Hf2RuGe2 [No. 127] by DFT-r2SCAN → C11 258 GPa, C12 181 GPa, C13 114 GPa, C33 253 GPa, C44 106 GPa, C66 118 GPa